Y3Ag4Ge2Si2 (Immm) | r2SCAN meta-GGA | resistivity–mean free path product along the worst axis 68.3 ×10⁻¹⁶ Ω m²